1. Sr₆YGa(BO₃)₆ (R3̄), electrons as charge carriers: HSE06 + spin-orbit coupling S (300 K, doping 1e+18 cm⁻³) -408 μV/K, S (300 K, doping 1e+19 cm⁻³) -217 μV/K, S (300 K, doping 1e+20 cm⁻³) -71 μV/K
2. antifluorite Rb₂O, p-type conduction: HSE06 + spin-orbit coupling S (300 K, doping 1e+18 cm⁻³) 828 μV/K, S (300 K, doping 1e+19 cm⁻³) 630 μV/K, S (300 K, doping 1e+20 cm⁻³) 432 μV/K, S (300 K, doping 1e+21 cm⁻³) 239 μV/K
3. LaYS₂F₂ (P4mm), p-type conduction: HSE06 + spin-orbit coupling S (300 K, doping 1e+18 cm⁻³) 496 μV/K, S (300 K, doping 1e+19 cm⁻³) 305 μV/K, S (300 K, doping 1e+20 cm⁻³) 153 μV/K, S (300 K, doping 1e+21 cm⁻³) 69 μV/K
4. NaAlP2O7 (P21/c), electrons: HSE06 + spin-orbit coupling S (300 K, doping 1e+18 cm⁻³) -404 μV/K, S (300 K, doping 1e+19 cm⁻³) -213 μV/K, S (300 K, doping 1e+20 cm⁻³) -68 μV/K
5. alpha-As, p-type conduction: HSE06 + spin-orbit coupling S (300 K, doping 1e+18 cm⁻³) 9 μV/K, S (300 K, doping 1e+19 cm⁻³) 9 μV/K, S (300 K, doping 1e+20 cm⁻³) 8 μV/K, S (300 K, doping 1e+21 cm⁻³) 9 μV/K
6. CuScOSe (P4/nmm), electrons: r2SCAN + spin-orbit coupling (remark: The undoped crystal's own electrons and holes change the coefficient by 10 μV/K or more up to 10¹⁸ per cm³ at 900 K, and the second set's often at heavier doping and lower temperature too. Those values hang on the gap, and on giving electrons and holes the same relaxation time. r2SCAN usually makes a gap too narrow) S (300 K, doping 1e+18 cm⁻³) -708 μV/K, S (300 K, doping 1e+19 cm⁻³) -510 μV/K, S (300 K, doping 1e+20 cm⁻³) -312 μV/K, S (300 K, doping 1e+21 cm⁻³) -124 μV/K
7. BaIrP (P2₁3), p-type conduction: HSE06 + spin-orbit coupling S (300 K, doping 1e+18 cm⁻³) 6 μV/K, S (300 K, doping 1e+19 cm⁻³) 6 μV/K, S (300 K, doping 1e+20 cm⁻³) 5 μV/K, S (300 K, doping 1e+21 cm⁻³) 4 μV/K
8. CsB3O5 (P212121), electrons: r2SCAN + spin-orbit coupling S (300 K, doping 1e+18 cm⁻³) -416 μV/K, S (300 K, doping 1e+19 cm⁻³) -224 μV/K, S (300 K, doping 1e+20 cm⁻³) -75 μV/K
9. Sr₃Al₄O₉ (P1̄), p-type conduction: r2SCAN + spin-orbit coupling (remark: The holes are so heavy that they may hop rather than move in bands, which the calculation assumes) S (300 K, doping 1e+18 cm⁻³) 752 μV/K, S (300 K, doping 1e+19 cm⁻³) 554 μV/K, S (300 K, doping 1e+20 cm⁻³) 355 μV/K, S (300 K, doping 1e+21 cm⁻³) 161 μV/K
10. LiLaGe₂ (Pnma), p-type conduction: r2SCAN + spin-orbit coupling (remark: The undoped crystal's own electrons and holes change the coefficient by 10 μV/K or more up to 10²¹ per cm³ at 300 K, up to 10²¹ at 600 K and up to 10²¹ at 900 K, and the second set's often at heavier doping and lower temperature too. Those values, of which some even have their sign reversed, hang on the overlap, and on giving electrons and holes the same relaxation time. r2SCAN can close a real gap. HSE06 gives these bands no gap) S (300 K, doping 1e+18 cm⁻³) 5 μV/K, S (300 K, doping 1e+19 cm⁻³) 5 μV/K, S (300 K, doping 1e+20 cm⁻³) 6 μV/K, S (300 K, doping 1e+21 cm⁻³) 6 μV/K
11. Rb₂GeSe₃ (C2/m), electrons as charge carriers: HSE06 + spin-orbit coupling S (300 K, doping 1e+18 cm⁻³) -498 μV/K, S (300 K, doping 1e+19 cm⁻³) -302 μV/K, S (300 K, doping 1e+20 cm⁻³) -129 μV/K, S (300 K, doping 1e+21 cm⁻³) -36 μV/K
12. AgZnGaSe₃ (Cm), p-type conduction: r2SCAN + spin-orbit coupling (remark: The undoped crystal's own electrons and holes change the coefficient by 10 μV/K or more up to 10¹⁸ per cm³ at 600 K and up to 10¹⁹ at 900 K, and the second set's often at heavier doping and lower temperature too. Those values, of which some even have their sign reversed, hang on the gap, and on giving electrons and holes the same relaxation time. r2SCAN usually makes a gap too narrow. HSE06 gives these bands a gap of 1.14 eV) S (300 K, doping 1e+18 cm⁻³) 578 μV/K, S (300 K, doping 1e+19 cm⁻³) 380 μV/K, S (300 K, doping 1e+20 cm⁻³) 184 μV/K, S (300 K, doping 1e+21 cm⁻³) 34 μV/K
13. AgAlTe2 (I-42d), electrons: r2SCAN + spin-orbit coupling S (300 K, doping 1e+18 cm⁻³) -247 μV/K, S (300 K, doping 1e+19 cm⁻³) -90 μV/K, S (300 K, doping 1e+20 cm⁻³) -29 μV/K
14. VSbO₂F₆ (P1̄), electrons as charge carriers: r2SCAN + spin-orbit coupling (remark: The electrons are so heavy that they may hop rather than move in bands, which the calculation assumes) S (300 K, doping 1e+18 cm⁻³) -769 μV/K, S (300 K, doping 1e+19 cm⁻³) -570 μV/K, S (300 K, doping 1e+20 cm⁻³) -371 μV/K, S (300 K, doping 1e+21 cm⁻³) -165 μV/K
15. Sr4BiSbO (I4mm), holes: HSE06 + spin-orbit coupling S (300 K, doping 1e+18 cm⁻³) 386 μV/K, S (300 K, doping 1e+19 cm⁻³) 203 μV/K, S (300 K, doping 1e+20 cm⁻³) 80 μV/K, S (300 K, doping 1e+21 cm⁻³) 20 μV/K
16. LaGaOSe₂ (Pca2₁), electrons as charge carriers: HSE06 + spin-orbit coupling S (300 K, doping 1e+18 cm⁻³) -505 μV/K, S (300 K, doping 1e+19 cm⁻³) -309 μV/K, S (300 K, doping 1e+20 cm⁻³) -131 μV/K